First-principles data

| formula | symmetry | system | functional | remark | result |
|---|---|---|---|---|---|
| La4Ag3Au | Pm | - | r2SCAN meta-GGA | metallic, and in good metals electrons carry most of the heat | bulk-to-shear modulus ratio 3.66; v<sub>l</sub> 3.15 km s⁻¹; transverse wave speed c<sub>T</sub> 1.41 km s⁻¹; Debye-averaged speed of sound 1.59 km s⁻¹; θ<sub>D</sub> 155 K; amorphous limit of the lattice thermal conductivity 0.36 W/mK |
| NbCo2B | P21/c | - | r2SCAN meta-GGA | - | ρλ product along the least favorable axis 47.3 ×10⁻¹⁶ Ω m² |
| Th14Hf7TiO44 | P1 | - | r2SCAN meta-GGA | - | cell volume per atom 13.8 Å³ per atom |
| Ba3WN3 | P63/m | - | r2SCAN meta-GGA | - | bulk modulus B<sub>0</sub> 43 GPa |
| Cu2MgGeSe4 | I-42m | - | r2SCAN meta-GGA | - | pressure derivative of the highest mode frequency 5.9 cm-1/GPa; γ<sub>i</sub> of the highest-frequency mode 1.29; minimum mode Grüneisen parameter for frequencies at or above 50 cm-1 -2.2; bulk modulus (K) 63 GPa |
| Mg3Rh3Si8 | F-43m | - | r2SCAN meta-GGA | - | calculated bandgap energy 0.00 eV |
| Cs<sub>3</sub>IO<sub>5</sub> | Cmcm, #63 | O-site Cl, site 8g at 0.19 0.75 0.25 | r2SCAN with HSE06 band edges | - | (0/+1) defect level above the top of the valence band 1.48 eV; (0/+1) defect level below the bottom of the conduction band 2.50 eV; (−1/0) defect level above the top of the valence band 2.44 eV; (−1/0) defect level below the bottom of the conduction band 1.54 eV |
| vanadium nickel germanide (VNi<sub>9</sub>Ge<sub>2</sub>) | P4/mmm, #123 | - | r2SCAN meta-GGA | - | mean Bader effective charge Q<sub>B</sub> of V 1.17 e; mean Bader effective charge Q<sub>B</sub> of Ni -0.17 e; mean Bader effective charge Q<sub>B</sub> of Ge 0.18 e |